formula & method & remark & electron barrier from the first layer into the second [eV] \\
\hline
junction between KTaO3 and SrTiO3 on Ca0.5Pb0.5TiO3(001) & a dielectric-dependent hybrid + SOC & this method failed a lab check: barrier for electrons & 0.165 \\